Computed values

## BPSe4 (I-4)
MACE-MPA-0 (machine-learned potential) results
stiffness matrix element C44: 19.56 GPa
Hill-averaged Poisson ratio: 0.291
v_L (polycrystal): 3.356 km/s
polycrystalline shear wave velocity: 1.821 km/s
Debye temperature derived from elastic moduli: 207.3 K

## magnesium germanium nitride (R3m)
PET-MAD-S 1.6 (machine-learned potential) results
stiffness matrix element C44: 64.25 GPa
Hill-averaged Poisson ratio: 0.251
v_L (polycrystal): 7.491 km/s
polycrystalline shear wave velocity: 4.321 km/s
Debye temperature derived from elastic moduli: 624.9 K

## BaSe3 (P-421m)
PET-OMAD-S (machine-learned potential) results
stiffness matrix element C44: 26.87 GPa
Hill-averaged Poisson ratio: 0.239
v_L (polycrystal): 3.334 km/s
polycrystalline shear wave velocity: 1.953 km/s
Debye temperature derived from elastic moduli: 214.5 K

## rock-salt columbium carbide (Fm-3m), at a pressure of 4 GPa
PBEsol results
stiffness matrix element C44: 184.8 GPa
Hill-averaged Poisson ratio: 0.224
v_L (polycrystal): 8.968 km/s
polycrystalline shear wave velocity: 5.351 km/s
Debye temperature derived from elastic moduli: 796.0 K
measured: NbC (NaCl type, Fm-3m) at ambient pressure: Debye temperature 740 K (from elastic constants); NbC (cubic, Fm-3m) at ambient pressure: Poisson's ratio 0.22 (293 K); NbC (rock salt, Fm-3m) at ambient pressure: C44 150 GPa (single crystal)

## B2 MgAu (Pm-3m)
PBEsol results
stiffness matrix element C44: 58.22 GPa
polarization-averaged intraband plasma energy: 8.830 eV
direction-averaged ρλ: 8.719 10⁻¹⁶ Ω m²
Hill-averaged Poisson ratio: 0.345
v_L (polycrystal): 3.569 km/s
polycrystalline shear wave velocity: 1.735 km/s

## YScIn2N4 (I-4m2)
MACE-MPA-0 (machine-learned potential) results
stiffness matrix element C44: 108.2 GPa
Hill-averaged Poisson ratio: 0.268
v_L (polycrystal): 6.631 km/s
polycrystalline shear wave velocity: 3.732 km/s
Debye temperature derived from elastic moduli: 524.3 K

## ordered Hg0.5Zn0.5Se (R3m)
PBEsol results
stiffness matrix element C44: 17.76 GPa
Hill-averaged Poisson ratio: 0.346
v_L (polycrystal): 3.450 km/s
polycrystalline shear wave velocity: 1.673 km/s
Debye temperature derived from elastic moduli: 190.0 K

## rock-salt titanium(III) nitride, at a pressure of 10 GPa
PBEsol results
stiffness matrix element C44: 179.8 GPa
Hill-averaged Poisson ratio: 0.234
v_L (polycrystal): 10.59 km/s
polycrystalline shear wave velocity: 6.239 km/s
Debye temperature derived from elastic moduli: 989.4 K
measured: TiN (B1, Fm-3m) at ambient pressure: Debye temperature 636 K (calorimetric, computed per mole of metal atoms only, low-temperature specific heat); TiN (Fm-3m) at ambient pressure: Poisson's ratio 0.25, longitudinal speed of sound 9.4 km/s (Brillouin scattering), transverse speed of sound 5.72 km/s (Brillouin scattering); TiN (cubic, Fm-3m) at ambient pressure: C44 170 GPa

## alpha-cristobalite germanium(IV) oxide (P41212)
MACE-MPA-0 (machine-learned potential) results
stiffness matrix element C44: 40.77 GPa
Hill-averaged Poisson ratio: 0.027
v_L (polycrystal): 3.747 km/s
polycrystalline shear wave velocity: 2.612 km/s
Debye temperature derived from elastic moduli: 334.6 K
measured: GeO2 (amorphous): Poisson's ratio 0.21; GeO2 (rutile, P42/mnm): longitudinal speed of sound 8.56 km/s (298 K), transverse speed of sound 4.902 km/s (293 K, Hill average of single-crystal elastic constants, ultrasonic pulse); GeO2 (tetragonal, P42/mnm): Debye temperature 870 K

## ferroelectric lithium metaniobate, at a pressure of 4 GPa
PET-OMAD-S (machine-learned potential) results
stiffness matrix element C44: 67.74 GPa
Hill-averaged Poisson ratio: 0.264
v_L (polycrystal): 6.816 km/s
polycrystalline shear wave velocity: 3.859 km/s
Debye temperature derived from elastic moduli: 589.7 K
measured: LiNbO3 (R3c) at ambient pressure: Poisson's ratio 0.25, longitudinal speed of sound 6.57 km/s (acoustic velocity for backward Brillouin scattering), Debye temperature 583 K (4 to 10 K, calorimetric, niobium-rich crystal, heat capacity); LiNbO3 (trigonal, R3c) at ambient pressure: C44 60 GPa (298 K), transverse speed of sound 3.777 km/s (single crystal, 293 K, Hill average of single-crystal constants, adiabatic, resonance)

## PtNiCu2 (R3m)
MACE-MPA-0 (machine-learned potential) results
stiffness matrix element C44: 57.81 GPa
Hill-averaged Poisson ratio: 0.326
v_L (polycrystal): 4.697 km/s
polycrystalline shear wave velocity: 2.387 km/s
Debye temperature derived from elastic moduli: 339.3 K

## HgAs2O6 (P-31m)
PBEsol results
stiffness matrix element C44: 17.42 GPa
Hill-averaged Poisson ratio: 0.362
v_L (polycrystal): 5.243 km/s
polycrystalline shear wave velocity: 2.437 km/s
Debye temperature derived from elastic moduli: 360.9 K